Simulation summary

Formula & Symmetry & Method & Result \\
\hline
NaHgNpCl6 & P312 & r²SCAN+rVV10 shifted to the HSE06 gap & n(E ⊥ c) at 589 nm 1.70; refractive index for 589 nm light polarised parallel to the c-axis 1.63 \\
Ga2TiF6 & P-3m1 & r²SCAN+U+rVV10 shifted to the HSE06 gap & n(E ⊥ c) at 589 nm 2.26; refractive index for 589 nm light polarised parallel to the c-axis 1.89 \\
orthorhombic Li$_5$CrBr$_8$ & Cmmm & r²SCAN+U shifted to the HSE06 gap & index of refraction along a at a wavelength of 589 nm 1.96; n$_b$(589 nm) 1.96; refractive index for 589 nm light polarised parallel to the c-axis 1.97 \\
AgCuAl2Se4 & I-42m & r²SCAN shifted to the HSE06 gap & n(E ⊥ c) at 589 nm 2.63; refractive index for 589 nm light polarised parallel to the c-axis 2.76 \\
Rb5P4 & C2/m & r²SCAN+rVV10 shifted to the HSE06 gap & principal refractive index at 589 nm approximately along b* 1.88; refractive index at 589 nm nearly normal to the ab plane 1.99; refractive index at 589 nm for light polarized at 9° to a 2.52 \\
NaV3O6 & P-1 & r²SCAN+U shifted to the HSE06 gap & index of refraction at 589 nm along a principal axis tilted 38° from b 2.78; refractive index at 589 nm for light polarized at 14° to a 2.47; refractive index at 589 nm at 23° to the c axis 2.74 \\
monoclinic Sm(OH)$_2$F & P2$_1$/m & r²SCAN shifted to the HSE06 gap & refractive index at 589 nm at 25° to the c axis 1.68; refractive index at 589 nm for light polarized at 56° to a 1.69; n$_b$(589 nm) 1.69 \\
RhAsCl2 & P3m1 & r²SCAN+rVV10 shifted to the HSE06 gap & n(E ⊥ c) at 589 nm 2.95; refractive index for 589 nm light polarised parallel to the c-axis 2.63 \\
monoclinic Sr$_2$Cu$_5$F$_{14}$ & C2/c & r²SCAN shifted to the HSE06 gap & refractive index at 589 nm normal to the ab plane 1.53; n$_b$(589 nm) 1.57; index of refraction along a at a wavelength of 589 nm 1.58 \\
trigonal CsYMnI$_6$ & P312 & r²SCAN+U+rVV10 shifted to the HSE06 gap & n(E ⊥ c) at 589 nm 1.97; refractive index for 589 nm light polarised parallel to the c-axis 1.94 \\
monoclinic Cs(UO$_2$)$_2$(C$_2$O$_4$)$_2$(OH)·H$_2$O & P2$_1$/m & r²SCAN+U shifted to the HSE06 gap & n$_b$(589 nm) 1.63; refractive index at 589 nm for light polarized at 43° to a 1.66; refractive index at 589 nm at 35° to the c axis 1.76 \\
triclinic C$_{13}$H$_{14}$N$_2$O & P-1 & r²SCAN+rVV10 shifted to the HSE06 gap & refractive index at 589 nm at 38° to the c axis 1.56; refractive index at 589 nm for light polarized at 32° to a 1.93; index of refraction at 589 nm along a principal axis tilted 30° from b 2.73 \\